Computed values

formula & symmetry & system & theory & remark & result \\
\hline
zirconium silicate & I4$_{1}$/amd & substitutional Al impurity at the Zr site & r2SCAN with HSE06 band edges & - & luminescence band width at 300 K for capture of an electron by the defect with charge 0 0.75 eV \\
cesium tetrafluoroantimonate(III) & Pbam & substitutional O impurity at the F site, Wyckoff site 4h, x = 0.16, y = 0.1, z = 0.5 & r2SCAN with HSE06 band edges & - & luminescence band width at 300 K for capture of an electron by the defect with charge 0 0.73 eV \\
lanthanum oxyselenide & P$\bar{3}$m1 & Se monovacancy & r2SCAN with HSE06 band edges & - & free-to-bound emission linewidth at 300 K (hole capture in charge state +1) 0.42 eV \\
indium niobate & P2/c & Nb-on-In antisite defect & DD-RSH-CAM & - & free-to-bound emission linewidth at 300 K (hole capture in charge state +1) 0.74 eV \\
aluminum vanadate & C2/m & substitutional Mo impurity at the vanadium site & r2SCAN with HSE06 band edges & further charges may be stable & free-to-bound emission linewidth at 300 K (hole capture in charge state 0) 0.61 eV \\
K-phase YSiO$_{2}$N & C2/c & substitutional Eu impurity at the Y site, Wyckoff position 4a (0, 0, 0) & r2SCAN with HSE06 band edges & By its imaginary polar vibration the perfect crystal would distort at 0 K, and these numbers are for the undistorted form & free-to-bound emission linewidth at 300 K (hole capture in charge state -1) 0.62 eV \\
corundum-type indium oxide & R$\bar{3}$c & substitutional Pr impurity at the In site & r2SCAN with HSE06 band edges & - & luminescence band width at 300 K for capture of an electron by the defect with charge +1 0.56 eV \\
zinc-blende GeSi & - & interstitial W & r2SCAN with HSE06 band edges & - & luminescence band width at 300 K for capture of an electron by the defect with charge +1 0.18 eV \\
calcium pyrovanadate & C2/m & substitutional Dy impurity at the Ca site & r2SCAN with HSE06 band edges & further charges may be stable & free-to-bound emission linewidth at 300 K (hole capture in charge state 0) 0.68 eV \\
Sc$_{4}$In$_{2}$O$_{9}$ & P$\bar{3}$c1 & substitutional Cr impurity at the Sc site, Wyckoff position 4d (1/3, 2/3, 0.31) & r2SCAN with HSE06 band edges & - & luminescence band width at 300 K for capture of an electron by the defect with charge +1 0.68 eV \\
K$_{5}$Y$_{2}$Si$_{4}$O$_{13}$F & P2$_{1}$/m & F monovacancy & r2SCAN with HSE06 band edges & further charges may be stable & free-to-bound emission linewidth at 300 K (hole capture in charge state 0) 0.64 eV \\
Ruddlesden-Popper Ba$_{2}$ZrO$_{4}$ & - & substitutional Ni impurity at the Zr site & r2SCAN with HSE06 band edges & further charges may be stable & luminescence band width at 300 K for capture of an electron by the defect with charge -1 0.64 eV \\
Ca$_{6}$Sb$_{2}$AsP & P2$_{1}$/c & substitutional C impurity at the As site & r2SCAN+rVV10 with HSE06 band edges & - & luminescence band width at 300 K for capture of an electron by the defect with charge 0 0.32 eV \\
SrIn2O4 & Pnma & O vacancy, site 4c at 0.48 0.25 0.28 & HSE06 hybrid DFT & further charges may be stable & free-to-bound emission linewidth at 300 K (hole capture in charge state +1) 0.57 eV \\
columbite-type MgV2O6 & Pbcn & interstitial H & r2SCAN with HSE06 band edges & - & free-to-bound emission linewidth at 300 K (hole capture in charge state 0) 0.66 eV \\
Mg$_{5}$(BO$_{3}$)$_{3}$F & Pnma & substitutional N impurity at the O site, 8d: 0.05, 0.55, 0.74 & r2SCAN with HSE06 band edges & - & luminescence band width at 300 K for capture of an electron by the defect with charge 0 0.93 eV \\
MgTi$_{2}$O$_{2}$(PO$_{4}$)$_{2}$ & P2$_{1}$/c & substitutional Li impurity at the Mg site & r2SCAN with HSE06 band edges & further charges may be stable & luminescence band width at 300 K for capture of an electron by the defect with charge 0 0.82 eV \\
Cd4Se3S & Pmn21 & Fe on Cd's site, site 2a at 0 0.83 0.48 & r2SCAN+rVV10 with HSE06 band edges & - & free-to-bound emission linewidth at 300 K (hole capture in charge state 0) 0.26 eV \\
DyMoO$_{4}$Cl & C2/m & substitutional Mg impurity at the Dy site & r2SCAN with HSE06 band edges & - & luminescence band width at 300 K for capture of an electron by the defect with charge 0 0.68 eV \\
Cs5BiMo4O16 & C2/c & Mo on Bi's site & r2SCAN with HSE06 band edges & - & free-to-bound emission linewidth at 300 K (hole capture in charge state 0) 0.62 eV \\
CuGaOS & P21/c & Fe on Cu's site & r2SCAN with HSE06 band edges & - & free-to-bound emission linewidth at 300 K (hole capture in charge state 0) 0.25 eV \\
2H-molybdenum diselenide & P6$_{3}$/mmc & substitutional F impurity at the Se site & HSE06 hybrid DFT & - & luminescence band width at 300 K for capture of an electron by the defect with charge +1 0.32 eV \\
β-silicon nitride & - & interstitial Cr & HSE06 hybrid DFT & further charges may be stable & luminescence band width at 300 K for capture of an electron by the defect with charge +2 0.63 eV \\
Cd$_{3}$Te$_{2}$Se & Cc & substitutional vanadium impurity at the Cd site, Wyckoff position 4a (0, 0.08, 0) & r2SCAN+rVV10 with HSE06 band edges & - & free-to-bound emission linewidth at 300 K (hole capture in charge state 0) 0.28 eV \\
BaHf(BO$_{3}$)$_{2}$ & R$\bar{3}$c & substitutional Be impurity at the B site & r2SCAN with HSE06 band edges & further charges may be stable & luminescence band width at 300 K for capture of an electron by the defect with charge 0 0.79 eV \\
rhombohedral lithium niobate & R3c & substitutional Sn impurity at the Nb site & DD-RSH-CAM & further charges may be stable & luminescence band width at 300 K for capture of an electron by the defect with charge 0 0.79 eV \\
Li$_{7}$TaO$_{6}$ & R3 & substitutional Cl impurity at the O site, 9b site (0.06, 0.35, 0.93) & r2SCAN with HSE06 band edges & further charges may be stable & free-to-bound emission linewidth at 300 K (hole capture in charge state 0) 0.75 eV \\
CaLu$_{2}$O$_{4}$ & Pnma & substitutional Zr impurity at the Lu site, 4c position, (x, y, z) = (0.08, 0.25, 0.89) & r2SCAN with HSE06 band edges & further charges may be stable & free-to-bound emission linewidth at 300 K (hole capture in charge state 0) 0.66 eV \\
ZnGa$_{2}$GeN$_{4}$ & I$\bar{4}$2m & Ge monovacancy & r2SCAN with HSE06 band edges & further charges may be stable & free-to-bound emission linewidth at 300 K (hole capture in charge state 0) 0.49 eV \\
spinel zinc gallate & - & O monovacancy & r2SCAN with HSE06 band edges & further charges may be stable & free-to-bound emission linewidth at 300 K (hole capture in charge state 0) 0.64 eV \\
BaW$_{2}$TeO$_{9}$ & P2$_{1}$ & Te monovacancy & r2SCAN with HSE06 band edges & - & luminescence band width at 300 K for capture of an electron by the defect with charge -3 0.76 eV \\
Al7BN8 & Cm & interstitial P & r2SCAN with HSE06 band edges & - & free-to-bound emission linewidth at 300 K (hole capture in charge state 0) 0.75 eV \\